DFT results

## tetragonal HgCdTe2(100) [zincblende (110)] deposited on orthorhombic CaZrO3(001)
r²SCAN+rVV10 results
work of separation: 0.51 J m⁻²
smallest cross-interface atomic separation: 2.23 angstrom
interface dipole barrier: 0.74 eV

## tetragonal Sm2O2Te(103) deposited on cubic BaSnO3(110)
r²SCAN+rVV10 results
work of separation: 1.64 J m⁻²
smallest cross-interface atomic separation: 2.16 angstrom
interface dipole barrier: -0.648 eV

## cubic ZrRh3(111) deposited on hexagonal Ru(0001)
r²SCAN+rVV10 results
work of separation: 5.56 J m⁻²
smallest cross-interface atomic separation: 2.63 angstrom
V_CPD: -0.542 eV

## P21212 Pd7Se4(110) on P63/mmc Cd(0001)
r²SCAN+rVV10 results
work of separation: 1.80 J m⁻²
smallest cross-interface atomic separation: 2.61 angstrom

## fcc Ag(100) deposited on stannite Cu2CdSnTe4(001)
r²SCAN+rVV10 results
remark: this method failed a lab check: work of separation
work of separation: 1.06 J m⁻²

## orthorhombic FeSe2(001) deposited on trigonal ZrSe2(0001)
r²SCAN+rVV10 results
work of separation: 0.304 J m⁻²
smallest cross-interface atomic separation: 3.24 angstrom
interface dipole barrier: -0.306 eV

## Pmmn Ag3Sn(001) on P-3m1 Ge2Sb2Te5(0001)
r²SCAN+rVV10 results
remark: this method failed a lab check: work of separation
work of separation: 0.518 J m⁻²

## tetragonal Mo2B(101) deposited on orthorhombic MoP2(021)
r²SCAN+rVV10 results
work of separation: 3.88 J m⁻²
smallest cross-interface atomic separation: 2.11 angstrom
V_CPD: -0.59 eV

## Fm-3m NaF(100) on P42/mnm SnO2(110), fit 2
r²SCAN+rVV10 results
work of separation: 1.01 J m⁻²
smallest cross-interface atomic separation: 2.11 angstrom
interface dipole barrier: -3.78 eV

## Rh(111) on La2SiO5(100) (X1 oxyorthosilicate structure)
r²SCAN+rVV10 results
remark: this method failed a lab check: a work of adhesion's change between two substrates
work of separation: 1.18 J m⁻²
work of adhesion (capped at twice the metal surface energy): 1.18 J m⁻²
Young's contact angle: 124 deg

## tetragonal TeO2(101) deposited on α-SeO2(100)
r²SCAN+rVV10 results
work of separation: 0.23 J m⁻²
smallest cross-interface atomic separation: 2.55 angstrom
interface dipole barrier: 0.23 eV

## F-43m AlAs(110) on P43212 Cu2S(100)
r²SCAN+rVV10 results
work of separation: 0.754 J m⁻²
smallest cross-interface atomic separation: 2.33 angstrom
interface dipole barrier: -0.0884 eV

## P21/m Nb2Se3(10-1) on P21 HfZrO4(001) [ferroelectric hafnia (100)]
r²SCAN+rVV10 results
remark: this method failed a lab check: work of separation
work of separation: 0.58 J m⁻²

## cubic K2Pt(111) deposited on rhombohedral Al2O3(0001), lattice match 2
r²SCAN+rVV10 results
work of separation: 1.16 J m⁻²
smallest cross-interface atomic separation: 2.52 angstrom
interface dipole barrier: -2.21 eV

## tetragonal NbPd3(112) deposited on monoclinic Ta6S(100)
r²SCAN+rVV10 results
work of separation: 3.85 J m⁻²
smallest cross-interface atomic separation: 2.47 angstrom
V_CPD: 1.06 eV

## rutile IrO2(101) deposited on cubic Li2Te(111), lattice match 4
r²SCAN+rVV10 results
remark: this method failed a lab check: work of separation
work of separation: 1.40 J m⁻²